Calculated properties

Q: What does DFT-PBEsol give for potassium triselenide [Cmc21, No. 36]?
A: The net magnetization is 0.00 μB/atom.

Q: What does r²SCAN, from the optical spectrum give for SrPd2Cd2 [I4/mmm, No. 139]?
A: The Drude plasma energy ħω_p is 4.94 eV.

Task: estimate the DFT-PBE result for BaPdPb [P63/mmc, No. 194].
Answer: theoretical band gap 0.00 eV

Task: estimate the r²SCAN+rVV10 result for cubic K3Bi [Fm-3m].
Answer: ρ 3.49 g/cm³ and E_coh 1.83 eV/atom
Experiment gives K3Bi (P63/mmc) a density of 2.98 g/cm³.